We ran GGA-PBE on chalcopyrite ZnGeAs₂ and found that its unit-cell volume (Z = 4) is 376.5 Å³. When MgLiAg₂Sc₄ in Amm2 is calculated with PET-OMat-S (machine-learned potential), the unit-cell volume (Z = 2) is 334.9 Å³. We ran r²SCAN on Pd₃YbB in Pm3̄m and found that its unit-cell volume is 78.10 Å³ and its number of atoms in the cell is 5. When Ge3SiTe4 in Pmn21 is calculated with r2SCAN+rVV10, the unit-cell volume is 419.2 Å³ and the number of formula units Z is 2.